Compound	Symmetry	Method	Result
Hf2Si3Ge	Amm2	r2SCAN	unit cell volume (12 atoms) 198.8 Å³; volume per atom 16.57 Å³
RuCo2Nb	#123	r2SCAN	unit cell volume 50.73 Å³; number of atoms in the cell 4; volume per atom 12.68 Å³
SnSeTe	#6	PBE+D3(BJ)	unit-cell volume (Z = 4) 333.2 Å³
Ta2W3N5	P-6m2	PET-OMat-S (machine-learned potential)	conventional cell volume (10 atoms) 106.3 Å³
Ti4ZrHf	#71	HSE06	unit cell volume (12 atoms) 229.1 Å³
Ga2SiTe5	Cmc21	r2SCAN+rVV10	volume of the conventional unit cell 2012 Å³; number of formula units Z 8
zircon (ZrSiO4)	-	PET-OMat-S (machine-learned potential)	volume of the conventional unit cell (24 atoms) 268.7 Å³
FePb2CsO6	#12	r2SCAN+rVV10	unit cell volume 387.4 Å³; number of formula units Z 2
CuAl3	Pm-3n	r2SCAN	unit cell volume (Z = 2) 118.8 Å³
bismuth antimonide (BiSb)	#166	r2SCAN+rVV10	unit cell volume (hexagonal axes, 12 atoms) 398.3 Å³
Ga2Pd2LaBa	#164	PET-MAD-S 1.6 (machine-learned potential)	volume of the conventional unit cell (6 atoms) 150.4 Å³
SrNi2As2	P4/nmm	PBE	unit-cell volume (Z = 2) 176.8 Å³
Ba4Fe4O9F2	C2	r2SCAN	cell volume V (38 atoms) 530.9 Å³
SnPbLa2O6	#146	vdW-DF	volume of the conventional unit cell (hexagonal axes, 30 atoms) 527.4 Å³
Cu9Ni	#8	MEAM (force field)	unit cell volume (20 atoms) 234.3 Å³
AgK5Br6	#12	r2SCAN+rVV10	volume of the conventional unit cell (Z = 2) 783.1 Å³; volume per atom 32.63 Å³
BaI2O6	#15	PBEsol	cell volume V (36 atoms) 642.2 Å³
W3MoFe8	P3m1	SevenNet-0 (machine-learned potential)	unit cell volume (12 atoms) 145.9 Å³
NiPd3Fe2	#12	SOGGA11	unit cell volume (12 atoms) 168.3 Å³
NaTlF2	P4/nmm	r2SCAN+rVV10	unit cell volume (Z = 2) 132.6 Å³; volume per atom 16.57 Å³
C14H16N2OS	#4	r2SCAN+rVV10	cell volume V (Z = 2) 647.4 Å³
Ga3As2Sb	#44	PET-OMat-S (machine-learned potential)	volume of the unit cell 309.4 Å³; number of atoms in the cell 12
Al3Ga3N5As	#8	PET-OMAD-S (machine-learned potential)	unit cell volume (24 atoms) 300.3 Å³
OsLi3O4	#13	r2SCAN	cell volume (Z = 2) 144.3 Å³